Computed values

With r2SCAN, we obtain for InGdTeO6 (P312, no. 149) a nearest neighbours (Te–O) of 1.93 Å, a nearest neighbours (In–O) of 2.16 Å and a nearest neighbours (Gd–O) of 2.34 Å.
With r2SCAN+rVV10, we obtain for CsLiZrBr6 (P-31c) a nearest neighbours (Zr–Br) of 2.63 Å, a nearest neighbours (Li–Br) of 2.71 Å and a nearest neighbours (Cs–Br) of 3.56 Å.
With r2SCAN, we obtain for Zn7Pt4Ba3 (C2/m, no. 12) a nearest neighbours (Pt–Zn) of 2.52 Å, a nearest neighbours (Zn–Zn) of 2.52 Å, a nearest neighbours (Ba–Pt) of 3.16 Å and a nearest neighbours (Ba–Zn) of 3.26 Å.
With r2SCAN+rVV10, we obtain for SnCsBr3 (P4/mbm, no. 127) a nearest neighbours (Sn–Br) of 2.90 Å and a nearest neighbours (Cs–Br) of 3.72 Å.
With r2SCAN, we obtain for Zr2Ni9Zn (P4/mmm) a nearest neighbours (Ni–Ni) of 2.48 Å, a nearest neighbours (Ni–Zn) of 2.48 Å and a nearest neighbours (Zr–Ni) of 2.60 Å.
Calculations on Ga3KCl8 (C2/m, no. 12) with r2SCAN+rVV10 yield a nearest neighbours (Ga–Cl) of 2.17 Å and a nearest neighbours (K–Cl) of 3.16 Å.
With r2SCAN, we obtain for In3Rh (Pnma, no. 62) a nearest neighbours (Rh–In) of 2.73 Å.
Calculations on YbWF6 (P-1) with r2SCAN+U yield a nearest neighbours (W–F) of 2.04 Å and a nearest neighbours (Yb–F) of 2.17 Å.
Calculations on C4H10N4O2 (P21/c, no. 14) with r2SCAN+rVV10 yield a nearest neighbours (H–O) of 0.99 Å, a nearest neighbours (H–N) of 1.01 Å, a nearest neighbours (C–H) of 1.10 Å and a nearest neighbours (C–N) of 1.29 Å.
Calculations on SrPtCu4 (P-6m2) with r2SCAN yield a nearest neighbours (Cu–Cu) of 2.52 Å, a nearest neighbours (Pt–Cu) of 2.57 Å and a nearest neighbours (Sr–Pt) of 3.02 Å.
Calculations on YO (R-3m, no. 166) with r2SCAN yield a nearest neighbours (Y–O) of 2.19 Å.
Calculations on Mn5Nb4Zr (P4/mmm, no. 123) with r2SCAN yield a nearest neighbours (Nb–Mn) of 2.64 Å and a nearest neighbours (Zr–Mn) of 2.95 Å.
Calculations on La6RhO12 (R-3) with r2SCAN yield a nearest neighbours (Rh–O) of 1.96 Å and a nearest neighbours (La–O) of 2.33 Å.
With r2SCAN+rVV10, we obtain for Nb3SeI3Br3Cl (P3m1, no. 156) a nearest neighbours (Nb–Se) of 2.51 Å, a nearest neighbours (Nb–Br) of 2.57 Å, a nearest neighbours (Nb–Cl) of 2.81 Å and a nearest neighbours (Nb–I) of 2.87 Å.
With r2SCAN, we obtain for La2GeSi (Cmc21) a nearest neighbours (Ge–Si) of 2.54 Å and a nearest neighbours (La–Si) of 3.16 Å.
Calculations on InAu2Te3 (Cc, no. 9) with r2SCAN+rVV10 yield a nearest neighbours (Au–Te) of 2.67 Å and a nearest neighbours (In–Te) of 2.80 Å.
With r2SCAN, we obtain for SnCuTb3S7 (P63, no. 173) a nearest neighbours (Cu–S) of 2.21 Å, a nearest neighbours (Sn–S) of 2.38 Å and a nearest neighbours (Tb–S) of 2.73 Å.
With r2SCAN, we obtain for Pt2Pd3Fe2 (Cmmm, no. 65) a nearest neighbours (Fe–Pt) of 2.63 Å, a nearest neighbours (Fe–Pd) of 2.64 Å and a nearest neighbours (Pd–Pd) of 2.73 Å.
Calculations on AuAg2SrBr8 (P2/m, no. 10) with r2SCAN+rVV10 yield a nearest neighbours (Au–Br) of 2.49 Å, a nearest neighbours (Ag–Br) of 2.65 Å and a nearest neighbours (Sr–Br) of 2.99 Å.
Calculations on HfNa2Si2O7 (P-1, no. 2) with r2SCAN yield a nearest neighbours (Si–O) of 1.60 Å, a nearest neighbours (Hf–O) of 2.04 Å and a nearest neighbours (Na–O) of 2.36 Å.
With r2SCAN+rVV10, we obtain for Rb4Ba2SnSb4 (Cc) a nearest neighbours (Sn–Sb) of 2.82 Å, a nearest neighbours (Ba–Sb) of 3.52 Å and a nearest neighbours (Rb–Sb) of 3.53 Å.
Calculations on CuBi4Te7 (P-3m1, no. 164) with r2SCAN+rVV10 yield a nearest neighbours (Cu–Te) of 2.84 Å and a nearest neighbours (Bi–Te) of 3.04 Å.
With r2SCAN+rVV10, we obtain for PtTlSe (C2/m, no. 12) a nearest neighbours (Pt–Se) of 2.44 Å and a nearest neighbours (Tl–Pt) of 2.86 Å.
Calculations on SrTeSe3 (Pnma) with r2SCAN+rVV10 yield a nearest neighbours (Te–Se) of 2.51 Å and a nearest neighbours (Sr–Se) of 3.17 Å.
Calculations on CaCuP2O7 (P21/c) with r2SCAN+U yield a nearest neighbours (P–O) of 1.50 Å, a nearest neighbours (Cu–O) of 1.93 Å and a nearest neighbours (Ca–O) of 2.40 Å.
Calculations on Ga2Au7Ca2 (C2/m, no. 12) with r2SCAN yield a nearest neighbours (Au–Ga) of 2.57 Å, a nearest neighbours (Au–Au) of 2.78 Å and a nearest neighbours (Ca–Au) of 3.04 Å.
With r2SCAN, we obtain for Ag6Al5 (P-1) a nearest neighbours (Ag–Al) of 2.72 Å.
Calculations on SrAlF6 (R-3m) with r2SCAN yield a nearest neighbours (Al–F) of 1.79 Å and a nearest neighbours (Sr–F) of 2.59 Å.
Calculations on Ni4HfP2 (P42/mnm, no. 136) with r2SCAN yield a nearest neighbours (Ni–P) of 2.22 Å and a nearest neighbours (Hf–P) of 2.73 Å.
With r2SCAN, we obtain for Rh5MgCa2Si2 (P4/mbm, no. 127) a nearest neighbours (Rh–Si) of 2.34 Å, a nearest neighbours (Mg–Rh) of 2.79 Å and a nearest neighbours (Ca–Si) of 2.83 Å.
Calculations on AlAgMg (Imma, no. 74) with r2SCAN yield a nearest neighbours (Ag–Al) of 2.66 Å and a nearest neighbours (Mg–Al) of 3.08 Å.
With r2SCAN, we obtain for Ni3InAs (Pmmn) a nearest neighbours (Ni–As) of 2.37 Å and a nearest neighbours (Ni–In) of 2.64 Å.